Hg6TeS3Se2, atomically thin sheet, ε_biax = +0.8% in plane by r2SCAN -> average nearest-neighbor distance 2.553 Å, thickness d from the bottommost to the topmost atom 7.237 Å, shortest center-to-vertex distance in the Te coordination polyhedron 2.738 Å, longest center-to-vertex distance in the Te coordination polyhedron 2.771 Å
Co2ZnSn (Fm-3m, #225), +2.4% (110) biaxial strain, out-of-plane dimension fixed by r2SCAN -> average nearest-neighbor distance 2.596 Å, shortest center-to-vertex distance in the Co coordination polyhedron 2.592 Å, longest center-to-vertex distance in the Co coordination polyhedron 2.647 Å
AuAlSe2 (R-3m, #166), constrained to the AuAlS2 lattice by r2SCAN -> average nearest-neighbor distance 2.324 Å, mean Se-site bond distance (CN = 4) 2.381 Å
Ga6N2P2SbAs (P1, #1), constrained to the Al6N2P2SbAs lattice by r2SCAN -> average nearest-neighbor distance 2.118 Å, average Ga-site bond length (first coordination sphere) 2.023 Å
rutile MgF2 (P42/mnm), +1.5% shear strain between [001] and [110] by PBEsol -> average nearest-neighbor distance 1.984 Å, shortest center-to-vertex distance in the F coordination polyhedron 1.984 Å, longest center-to-vertex distance in the F coordination polyhedron 2.005 Å
Fe2Pd2Ni5 (C2/m, #12), +3% (010) biaxial strain, out-of-plane dimension fixed by PBEsol -> average nearest-neighbor distance 2.508 Å, shortest center-to-vertex distance in the Fe coordination polyhedron 2.463 Å, longest center-to-vertex distance in the Fe coordination polyhedron 2.758 Å
(110)-oriented RuNi2Cu2Al5 surface (P4/mmm, #123), 4.2-Å-thick slab by r2SCAN -> average nearest-neighbor distance 2.479 Å, distance between the top and bottom atomic planes of the slab 2.214 Å, shortest interatomic contact 2.405 Å
HfMnRu2 (P4/mmm, #123), constrained to the NbMnRu2 lattice by r2SCAN -> average nearest-neighbor distance 2.674 Å, mean Hf-site bond distance (CN = 14) 2.851 Å
(001)-oriented silver orthosilicate surface (P42/n, #86), 7.0-Å-thick slab by HSE06 -> average nearest-neighbor distance 1.858 Å, distance between the top and bottom atomic planes of the slab 6.680 Å, shortest interatomic contact 1.616 Å
BaPd2AsSb (I4/mmm, #139), +4.5% shear, axes [001] and [110] by r2SCAN -> average nearest-neighbor distance 2.786 Å, shortest center-to-vertex distance in the Sb coordination polyhedron 2.733 Å, longest center-to-vertex distance in the Sb coordination polyhedron 2.988 Å
CdSnSSe (R-3m, #166), constrained to the PbSnSSe lattice by r2SCAN -> average nearest-neighbor distance 2.954 Å, mean Cd-site bond distance (CN = 6) 2.929 Å
MnWCo3 (Cc), on the lattice of TaWCo3 by PBEsol -> average nearest-neighbor distance 2.400 Å, mean Mn-site bond distance (CN = 6) 2.493 Å
La4YAu5 (P4/mmm), (101) surface, 14.4 Å film by r2SCAN -> average nearest-neighbor distance 3.077 Å, distance between the top and bottom atomic planes of the slab 13.61 Å, shortest interatomic contact 2.970 Å
Fe2Co7Pt3 (Cm), -3% biaxial strain in the (001) plane, other dimensions held by PBEsol -> average nearest-neighbor distance 2.390 Å, shortest center-to-vertex distance in the Co coordination polyhedron 2.332 Å, longest center-to-vertex distance in the Co coordination polyhedron 2.669 Å
boron monoselenide (Fmm2, #42), atomically thin sheet, 1 layer thick by HSE06+D3 -> average nearest-neighbor distance 1.894 Å, thickness d from the bottommost to the topmost atom 3.565 Å, unit cell dimension a 3.219 Å
CoSbS3 (C2/m), sheet, 2 layers by r2SCAN+rVV10 -> average nearest-neighbor distance 2.316 Å, thickness d from the bottommost to the topmost atom 9.159 Å, average spacing between adjacent layers 6.150 Å
Cd4HgS3Te2 (R3m), +4.5% shear strain between [11-20] and [1-100] by r2SCAN -> average nearest-neighbor distance 2.625 Å, shortest center-to-vertex distance in the S coordination polyhedron 2.532 Å, longest center-to-vertex distance in the S coordination polyhedron 2.625 Å
HfRh4Ag2Si (P4/mmm, #123), constrained to the HfRh4Zn2Si lattice by r2SCAN -> average nearest-neighbor distance 2.593 Å, average Ag-site bond length (first coordination sphere) 2.739 Å
Mo2WAl (P4/mmm), on the lattice of Ti2WAl by r2SCAN -> average nearest-neighbor distance 2.754 Å, mean Mo-site bond distance (CN = 14) 2.941 Å
KRhF6 (R-3m), (11-20) surface, 7.5 Å film by r2SCAN -> average nearest-neighbor distance 1.984 Å, distance between the top and bottom atomic planes of the slab 6.553 Å, shortest interatomic contact 1.854 Å
BaLaZnNbO6 (P1, #1), -3% axial strain along [001] at fixed cross-section by PBEsol -> average nearest-neighbor distance 2.082 Å, shortest center-to-vertex distance in the Ba coordination polyhedron 2.588 Å, longest center-to-vertex distance in the Ba coordination polyhedron 3.112 Å
(110)-oriented CaBiO2I surface (Cmcm, #63), 15.7-Å-thick slab by HSE06 -> average nearest-neighbor distance 2.437 Å, distance between the top and bottom atomic planes of the slab 14.74 Å, shortest interatomic contact 2.141 Å
Ti2HfGa5 (I4mm, #107), constrained to the Sc2HfGa5 lattice by PBEsol -> average nearest-neighbor distance 2.745 Å, mean Ti-site bond distance (CN = 14) 3.046 Å
Sb2B3P4As (R3m, #160), constrained to the Al2B3P4As lattice by r2SCAN -> average nearest-neighbor distance 2.072 Å, mean Sb-site bond distance (CN = 4) 2.460 Å
(001)-oriented Fe2Co3Ni4 surface (C2/m, #12), 10.5-Å-thick slab by r2SCAN -> average nearest-neighbor distance 2.416 Å, distance between the top and bottom atomic planes of the slab 8.956 Å, shortest interatomic contact 2.393 Å
L10 CoPt, +1.12% shear, axes [100] and [001] by r2SCAN -> average nearest-neighbor distance 2.646 Å, shortest center-to-vertex distance in the Co coordination polyhedron 2.646 Å, longest center-to-vertex distance in the Co coordination polyhedron 2.676 Å
ordered Ba0.75Ca0.25Se (Cmmm, #65), constrained to the Ba3CaTe4 lattice by r2SCAN -> average nearest-neighbor distance 3.404 Å, mean Se-site bond distance (CN = 6) 3.454 Å
stibnite diantimony trisulfide (Pnma, #62), +1.5% (100) biaxial strain, out-of-plane dimension fixed by r2SCAN+D3(BJ) -> average nearest-neighbor distance 2.503 Å, shortest center-to-vertex distance in the S coordination polyhedron 2.463 Å, longest center-to-vertex distance in the S coordination polyhedron 2.690 Å
(100)-oriented MgAgCu2 surface (I4/mmm, #139), 3.8-Å-thick slab by r2SCAN -> average nearest-neighbor distance 2.533 Å, distance between the top and bottom atomic planes of the slab 2.357 Å, shortest interatomic contact 2.420 Å
Fr2AgGaF6 (Fm-3m, #225), +1.5% (111) biaxial strain, out-of-plane dimension fixed by HSE06 -> average nearest-neighbor distance 2.251 Å, shortest center-to-vertex distance in the F coordination polyhedron 1.924 Å, longest center-to-vertex distance in the F coordination polyhedron 1.924 Å
NbPd4 (I4/m), (100) surface, 12.5 Å film by r2SCAN -> average nearest-neighbor distance 2.697 Å, distance between the top and bottom atomic planes of the slab 11.77 Å, shortest interatomic contact 2.647 Å
Mo3TiTe8 (C2/m), on the lattice of Zr3TiTe8 by rev-vdW-DF2 -> average nearest-neighbor distance 2.786 Å, mean Mo-site bond distance (CN = 6) 2.820 Å